- PdAuSn [I4/mmm]: GGA-PBEsol formation energy -0.3 eV per atom
- Dy₂CCl₂ [P3̄m1]: r2SCAN+rVV10 (remark: 4f levels left out) calculated VBM–CBM gap 1.1 eV